Simulation summary

- SrAg2O2 [I41/amd], hole transport: HSE06 with spin–orbit coupling thermopower at 600 K for a doping level of 1e+18 cm⁻³ 712 uV/K, thermopower at 600 K for a doping level of 1e+19 cm⁻³ 514 uV/K, thermopower at 600 K for a doping level of 1e+20 cm⁻³ 319 uV/K, thermopower at 600 K for a doping level of 1e+21 cm⁻³ 145 uV/K
- CuSe2Cl [P21/c], negative charge carriers (e⁻): HSE06 with spin–orbit coupling thermopower at 600 K for a doping level of 1e+18 cm⁻³ -602 uV/K, thermopower at 600 K for a doping level of 1e+19 cm⁻³ -405 uV/K, thermopower at 600 K for a doping level of 1e+20 cm⁻³ -220 uV/K, thermopower at 600 K for a doping level of 1e+21 cm⁻³ -82 uV/K